DFT results

crystal & space group & case & method & result & expt. \\
\hline
delta′-NbN & P63/mmc & - & r2SCAN & bulk resistivity at room temperature 18.1 μΩ·cm & NbN (cubic, Fm-3m): resistivity = 58 μΩ cm \\
CoNiGeSi & Pmmm & - & PBEsol & formation energy from the elements -0.24 eV per atom & - \\
BaSr2Pt3 & Cmcm & - & r2SCAN+rVV10 & net spin moment 0.00 μB/atom & - \\
C4H2NBr2 & P-1 & non-spin-polarized & r2SCAN+D4 & crystallographic density Dx 2.52 g cm⁻³ & - \\
Ag2F & I4/mmm & - & r2SCAN+rVV10 & crystallographic density Dx 9.11 g cm⁻³; cohesive energy 3.23 eV per atom; D(EF) 0.117 per eV per atom & Ag2F (P-3m1): density = 8.6 g/cm³ (298 K) \\
CrTeO3 & Pnma & - & r2SCAN+U & crystallographic density Dx 5.74 g cm⁻³; energy relative to the most stable decomposition products 262 meV/atom & - \\
BaPbTi2O6 & R3m & - & evGW0 from r2SCAN & Eg^dir (evGW₀) 4.62 eV & - \\
BaPtF6 & R-3 & - & r2SCAN+rVV10 & average volume per atom 13.8 A^3/atom & - \\